Computed values

3R-AgScO₂ was studied in r2SCAN shifted to the HSE06 gap, where its RI at 589 nm (polarization ⊥ c) equals 2.36 and its refractive index for 589 nm light polarised parallel to the c-axis equals 2.23.